First-principles data

According to RPBE, the (0 0 1) facet of Zr2CaON2 (space group P4/nmm) (slab: large) has an adsorption energy of atomic hydrogen at the GGA-RPBE level of -0.29 eV.

According to r2SCAN + SOC, free holes in calcium metaniobate (CaNb2O6) (space group Pbam) has a Seebeck coefficient (1e+18 cm⁻³ doping, 600 K) of 746 μV/K, a Seebeck coefficient (1e+19 cm⁻³ doping, 600 K) of 548 μV/K, a Seebeck coefficient (1e+20 cm⁻³ doping, 600 K) of 351 μV/K and a Seebeck coefficient (1e+21 cm⁻³ doping, 600 K) of 164 μV/K.